DFT results

2H-SnS2 (space group P-3m1, No. 164) by PBE+D3(BJ) => conventional cell volume (Z = 1) 67.51 Å³
rhombohedral Hf3Co7Be2 (space group R-3m, No. 166) by PBE => unit cell volume (hexagonal axes) 446.4 Å³, number of atoms in the cell 36